- wollastonite (monocalcium silicate) [P-1, #2], V(Si) defect, site 2i at 0.23 0.55 0.32: HSE06 (remark: further charges may be stable) transition level above valence band (-1/-2) 3.56 eV, transition level below conduction band (-1/-2) 3.10 eV, transition level above valence band (-2/-3) 4.87 eV, transition level below conduction band (-2/-3) 1.80 eV, transition level above valence band (-3/-4) 5.04 eV, transition level below conduction band (-3/-4) 1.63 eV
- SrTeSe2 [Pm, #6], N(Se) defect, site 2c at -0.01 0.25 0.65: HSE06 transition level above valence band (0/-1) 0.01 eV, transition level below conduction band (0/-1) 0.93 eV